{"compound": "trigonal OPtSn", "space_group": "No. 156", "method": "vdW-DF3-opt2", "unit cell volume (3 atoms) [Å³]": 48.72}
{"compound": "monoclinic S4SnW", "space_group": "No. 8", "method": "PBE+D3(BJ)", "unit cell volume [Å³]": 240.3, "number of atoms in the cell": 12}
{"compound": "monoclinic AlCu2InO4", "space_group": "No. 12", "method": "PET-OMAD-S (machine-learned potential)", "unit cell volume (16 atoms) [Å³]": 188.2, "volume per atom [Å³]": 11.77}
{"compound": "Pa2BeB10", "space_group": "P4/mmm", "method": "DFT (r2SCAN)", "unit cell volume [Å³]": 123.8, "number of formula units Z": 1}
{"compound": "Ag2CdSiS4", "space_group": "Pmn21", "method": "hybrid DFT (HSE06)", "unit cell volume (Z = 2) [Å³]": 360.2}
{"compound": "rhombohedral HNSr2", "space_group": "No. 166", "method": "SevenNet-0+D3(BJ) (machine-learned potential)", "unit cell volume (hexagonal axes, 12 atoms) [Å³]": 229.2, "volume per atom [Å³]": 19.10}
{"compound": "tetragonal O4Pb2Si", "space_group": "No. 113", "method": "DFT-PBE", "unit cell volume (Z = 2) [Å³]": 240.8, "volume per atom [Å³]": 17.20}
{"compound": "orthorhombic GaN5Y4", "space_group": "No. 44", "method": "DFT (r2SCAN)", "unit cell volume [Å³]": 334.5, "number of formula units Z": 2}
{"compound": "tetragonal AlGd2NO3", "space_group": "No. 107", "method": "DFT (r2SCAN)", "unit cell volume (14 atoms) [Å³]": 163.1}
{"compound": "rhombohedral GeMg2Se6Ti", "space_group": "No. 146", "method": "hybrid DFT (HSE06)", "unit cell volume (hexagonal axes, Z = 3) [Å³]": 672.6}
{"compound": "tetragonal GaMg4Pb", "space_group": "No. 123", "method": "MS-PBEl", "unit cell volume [Å³]": 150.7, "number of formula units Z": 1, "volume per atom [Å³]": 25.11}
{"compound": "trigonal CNNbTa", "space_group": "No. 156", "method": "PET-OMat-S (machine-learned potential)", "unit cell volume (12 atoms) [Å³]": 137.5}
{"compound": "hexagonal GeNSn2", "space_group": "No. 194", "method": "DFT-PBEsol", "unit cell volume [Å³]": 147.1, "number of atoms in the cell": 8}
{"compound": "antifluorite Mg2Sn", "method": "DFT (r2SCAN)", "unit cell volume (Z = 4) [Å³]": 307.6}
{"compound": "rhombohedral BiO3Ru", "space_group": "No. 161", "method": "DFT-PBE", "unit cell volume (hexagonal axes) [Å³]": 369.5, "number of atoms in the cell": 30, "volume per atom [Å³]": 12.32}
{"compound": "monoclinic Al2GaInP4", "space_group": "No. 8", "method": "GFN1-xTB (tight binding)", "unit cell volume [Å³]": 727.1, "number of atoms in the cell": 32}
{"compound": "orthorhombic Bi2La3Sb2Y", "space_group": "No. 65", "method": "PET-OMat-S (machine-learned potential)", "unit cell volume (Z = 2) [Å³]": 556.1}
{"compound": "antifluorite K2Te", "method": "optB86b-vdW", "unit cell volume (Z = 4) [Å³]": 533.8}
{"compound": "cubic Br6IrK2", "method": "DFT-PBEsol", "unit cell volume [Å³]": 1048, "number of formula units Z": 4}
{"compound": "tetragonal NbRu2Ti", "space_group": "No. 123", "method": "HSE12", "unit cell volume (4 atoms) [Å³]": 59.37, "volume per atom [Å³]": 14.84}
{"compound": "rhombohedral CdSe", "space_group": "No. 160", "method": "SevenNet-0+D3(BJ) (machine-learned potential)", "unit cell volume (hexagonal axes, Z = 18) [Å³]": 1036}
{"compound": "Th2S3-type O3Ti2", "method": "DFT (r2SCAN)", "unit cell volume (Z = 4) [Å³]": 179.8}
{"compound": "rhombohedral Ga2Nd2Te", "space_group": "No. 166", "method": "DFT (r2SCAN)", "unit cell volume (hexagonal axes, 15 atoms) [Å³]": 396.1, "volume per atom [Å³]": 26.41}
{"compound": "tetragonal LaSbSiZn", "space_group": "No. 115", "method": "r2SCAN+rVV10", "unit cell volume (Z = 8) [Å³]": 756.8}